Calculations on the (112̄0) facet of MnFe₄Co (P3m1, no. 156) (3.6-Å-thick slab) with PBEsol+DMFT (remark: doubtful: the cells may differ in a second way, such as a distortion that only some of them made, so their differences needn't come from the stated change) yield a largest long-lived d-shell local moment in the paramagnetic state of 1.776 Bohr magnetons.